At the r2SCAN level, In<sub>2</sub>Sr<sub>3</sub>Ge<sub>4</sub> (C2/m) shows an ω<sub>p</sub> of 1.11 eV, a root-mean-square Fermi velocity of 4.09 ×10⁵ m/s, a resistivity–mean free path product (ρλ) of 181 ×10⁻¹⁶ Ω m², an ω<sub>p</sub>,min of 0.67 eV, a largest principal value of ω<sub>p</sub> of 1.49 eV and a best-axis ρλ of 117 ×10⁻¹⁶ Ω m². According to r2SCAN, Ir<sub>3</sub>HoB<sub>2</sub> (P6/mmm) has an ω<sub>p</sub> of 4.29 eV, a root-mean-square Fermi velocity of 5.83 ×10⁵ m/s, a resistivity–mean free path product (ρλ) of 16.7 ×10⁻¹⁶ Ω m², an ω<sub>p</sub>,min of 3.31 eV, a largest principal value of ω<sub>p</sub> of 5.77 eV and a best-axis ρλ of 9.81 ×10⁻¹⁶ Ω m². According to r2SCAN, Ti<sub>6</sub>C<sub>2</sub>N (P4<sub>2</sub>/mnm) has an ω<sub>p</sub> of 3.65 eV, a root-mean-square Fermi velocity of 3.40 ×10⁵ m/s, a resistivity–mean free path product (ρλ) of 13.2 ×10⁻¹⁶ Ω m², an ω<sub>p</sub>,min of 3.48 eV, a largest principal value of ω<sub>p</sub> of 3.96 eV and a best-axis ρλ of 11.2 ×10⁻¹⁶ Ω m². At the r2SCAN level, In<sub>2</sub>MgBa (R-3m) shows an ω<sub>p</sub> of 3.14 eV, a root-mean-square Fermi velocity of 4.92 ×10⁵ m/s, a resistivity–mean free path product (ρλ) of 26.6 ×10⁻¹⁶ Ω m², an ω<sub>p</sub>,min of 2.80 eV, a largest principal value of ω<sub>p</sub> of 3.30 eV and a best-axis ρλ of 25.6 ×10⁻¹⁶ Ω m². At the r2SCAN level, SrNiZn2 (R-3m) shows an ω<sub>p</sub> of 5.26 eV, a root-mean-square Fermi velocity of 6.69 ×10⁵ m/s, a resistivity–mean free path product (ρλ) of 13.0 ×10⁻¹⁶ Ω m², an ω<sub>p</sub>,min of 2.54 eV, a largest principal value of ω<sub>p</sub> of 6.19 eV and a best-axis ρλ of 9.81 ×10⁻¹⁶ Ω m². According to r2SCAN, Rh<sub>9</sub>La<sub>2</sub>Ca (R-3m) has an ω<sub>p</sub> of 3.54 eV, a root-mean-square Fermi velocity of 2.89 ×10⁵ m/s, a resistivity–mean free path product (ρλ) of 12.6 ×10⁻¹⁶ Ω m², an ω<sub>p</sub>,min of 2.76 eV, a largest principal value of ω<sub>p</sub> of 3.88 eV and a best-axis ρλ of 11.2 ×10⁻¹⁶ Ω m². At the r2SCAN level, RhLaCaGe<sub>2</sub> (C2/m) shows an ω<sub>p</sub> of 2.25 eV, a root-mean-square Fermi velocity of 2.86 ×10⁵ m/s, a resistivity–mean free path product (ρλ) of 31.3 ×10⁻¹⁶ Ω m², an ω<sub>p</sub>,min of 1.13 eV, a largest principal value of ω<sub>p</sub> of 3.23 eV and a best-axis ρλ of 16.8 ×10⁻¹⁶ Ω m². According to r2SCAN, Sc3IrO (Cmcm) has an ω<sub>p</sub> of 2.37 eV, a root-mean-square Fermi velocity of 2.28 ×10⁵ m/s, a resistivity–mean free path product (ρλ) of 21.6 ×10⁻¹⁶ Ω m², an ω<sub>p</sub>,min of 1.87 eV, a largest principal value of ω<sub>p</sub> of 2.66 eV and a best-axis ρλ of 17.3 ×10⁻¹⁶ Ω m². According to r²SCAN+rVV10, PdAg<sub>3</sub>Cl<sub>8</sub> (R-3m) has an ω<sub>p</sub> of 0.83 eV, a root-mean-square Fermi velocity of 0.97 ×10⁵ m/s, a resistivity–mean free path product (ρλ) of 77.2 ×10⁻¹⁶ Ω m², an ω<sub>p</sub>,min of 0.56 eV, a largest principal value of ω<sub>p</sub> of 0.93 eV and a best-axis ρλ of 61.1 ×10⁻¹⁶ Ω m². According to r2SCAN, Y3Cu11Si4 (P63/mmc) has an ω<sub>p</sub> of 2.43 eV, a root-mean-square Fermi velocity of 3.09 ×10⁵ m/s, a resistivity–mean free path product (ρλ) of 28.7 ×10⁻¹⁶ Ω m², an ω<sub>p</sub>,min of 1.93 eV, a largest principal value of ω<sub>p</sub> of 2.64 eV and a best-axis ρλ of 24.9 ×10⁻¹⁶ Ω m². According to r2SCAN, Nb6Mo5Co (Immm) has an ω<sub>p</sub> of 4.48 eV, a root-mean-square Fermi velocity of 4.49 ×10⁵ m/s, a resistivity–mean free path product (ρλ) of 12.3 ×10⁻¹⁶ Ω m², an ω<sub>p</sub>,min of 3.81 eV, a largest principal value of ω<sub>p</sub> of 4.99 eV and a best-axis ρλ of 10.2 ×10⁻¹⁶ Ω m². According to r2SCAN, GaPtPd (Pnma) has an ω<sub>p</sub> of 4.63 eV, a root-mean-square Fermi velocity of 5.98 ×10⁵ m/s, a resistivity–mean free path product (ρλ) of 14.8 ×10⁻¹⁶ Ω m², an ω<sub>p</sub>,min of 3.02 eV, a largest principal value of ω<sub>p</sub> of 5.70 eV and a best-axis ρλ of 11.3 ×10⁻¹⁶ Ω m². According to r2SCAN, Zr2TaC2 (C2/c) has an ω<sub>p</sub> of 3.69 eV, a root-mean-square Fermi velocity of 4.94 ×10⁵ m/s, a resistivity–mean free path product (ρλ) of 18.5 ×10⁻¹⁶ Ω m², an ω<sub>p</sub>,min of 3.03 eV, a largest principal value of ω<sub>p</sub> of 4.34 eV and a best-axis ρλ of 13.7 ×10⁻¹⁶ Ω m². At the r²SCAN+rVV10 level, Pt<sub>2</sub>SbTe<sub>2</sub> (P6<sub>3</sub>/mmc) shows an ω<sub>p</sub> of 3.76 eV, a root-mean-square Fermi velocity of 6.01 ×10⁵ m/s, a resistivity–mean free path product (ρλ) of 22.0 ×10⁻¹⁶ Ω m², an ω<sub>p</sub>,min of 3.64 eV, a largest principal value of ω<sub>p</sub> of 3.82 eV and a best-axis ρλ of 20.8 ×10⁻¹⁶ Ω m². At the r2SCAN level, SnAuBa<sub>2</sub> (P4/mmm) shows an ω<sub>p</sub> of 4.00 eV, a root-mean-square Fermi velocity of 6.08 ×10⁵ m/s, a resistivity–mean free path product (ρλ) of 19.9 ×10⁻¹⁶ Ω m², an ω<sub>p</sub>,min of 2.40 eV, a largest principal value of ω<sub>p</sub> of 4.59 eV and a best-axis ρλ of 15.3 ×10⁻¹⁶ Ω m². According to r2SCAN, Zn<sub>2</sub>Pt<sub>5</sub>Ti (I4/mmm) has an ω<sub>p</sub> of 3.74 eV, a root-mean-square Fermi velocity of 3.91 ×10⁵ m/s, a resistivity–mean free path product (ρλ) of 15.0 ×10⁻¹⁶ Ω m², an ω<sub>p</sub>,min of 3.60 eV, a largest principal value of ω<sub>p</sub> of 4.02 eV and a best-axis ρλ of 14.8 ×10⁻¹⁶ Ω m². At the r2SCAN level, Pd9InSb2 (P4/mmm) shows an ω<sub>p</sub> of 2.86 eV, a root-mean-square Fermi velocity of 3.87 ×10⁵ m/s, a resistivity–mean free path product (ρλ) of 25.4 ×10⁻¹⁶ Ω m², an ω<sub>p</sub>,min of 2.18 eV, a largest principal value of ω<sub>p</sub> of 3.15 eV and a best-axis ρλ of 21.2 ×10⁻¹⁶ Ω m². At the r2SCAN level, SrFe4Si6 (I-42m) shows an ω<sub>p</sub> of 0.26 eV, a root-mean-square Fermi velocity of 1.06 ×10⁵ m/s, a resistivity–mean free path product (ρλ) of 824 ×10⁻¹⁶ Ω m², an ω<sub>p</sub>,min of 0.25 eV, a largest principal value of ω<sub>p</sub> of 0.28 eV and a best-axis ρλ of 712 ×10⁻¹⁶ Ω m². At the r²SCAN+rVV10 level, Cu3GeTe4 (Pmn21) shows an ω<sub>p</sub> of 2.43 eV, a root-mean-square Fermi velocity of 4.19 ×10⁵ m/s, a resistivity–mean free path product (ρλ) of 36.9 ×10⁻¹⁶ Ω m², an ω<sub>p</sub>,min of 2.30 eV, a largest principal value of ω<sub>p</sub> of 2.65 eV and a best-axis ρλ of 31.1 ×10⁻¹⁶ Ω m². At the r2SCAN level, BaCu2In3 (P6/mmm) shows an ω<sub>p</sub> of 5.33 eV, a root-mean-square Fermi velocity of 8.37 ×10⁵ m/s, a resistivity–mean free path product (ρλ) of 15.1 ×10⁻¹⁶ Ω m², an ω<sub>p</sub>,min of 5.22 eV, a largest principal value of ω<sub>p</sub> of 5.55 eV and a best-axis ρλ of 13.8 ×10⁻¹⁶ Ω m². According to r2SCAN, Al<sub>3</sub>PtCa (Pnma) has an ω<sub>p</sub> of 3.62 eV, a root-mean-square Fermi velocity of 5.80 ×10⁵ m/s, a resistivity–mean free path product (ρλ) of 22.9 ×10⁻¹⁶ Ω m², an ω<sub>p</sub>,min of 2.75 eV, a largest principal value of ω<sub>p</sub> of 4.72 eV and a best-axis ρλ of 14.2 ×10⁻¹⁶ Ω m². At the r2SCAN level, Zn<sub>2</sub>Rh<sub>4</sub>NiTi (P4/mmm) shows an ω<sub>p</sub> of 2.99 eV, a root-mean-square Fermi velocity of 4.58 ×10⁵ m/s, a resistivity–mean free path product (ρλ) of 28.0 ×10⁻¹⁶ Ω m², an ω<sub>p</sub>,min of 2.55 eV, a largest principal value of ω<sub>p</sub> of 3.18 eV and a best-axis ρλ of 24.7 ×10⁻¹⁶ Ω m². According to r2SCAN, Ga<sub>16</sub>Os<sub>7</sub>Zr<sub>6</sub> (Fm-3m) has an ω<sub>p</sub> of 2.60 eV, a root-mean-square Fermi velocity of 3.25 ×10⁵ m/s and a resistivity–mean free path product (ρλ) of 28.6 ×10⁻¹⁶ Ω m². According to r2SCAN, Sc<sub>5</sub>YSe<sub>6</sub> (C2/m) has an ω<sub>p</sub> of 5.05 eV, a root-mean-square Fermi velocity of 5.92 ×10⁵ m/s, a resistivity–mean free path product (ρλ) of 12.0 ×10⁻¹⁶ Ω m², an ω<sub>p</sub>,min of 4.68 eV, a largest principal value of ω<sub>p</sub> of 5.26 eV and a best-axis ρλ of 11.2 ×10⁻¹⁶ Ω m².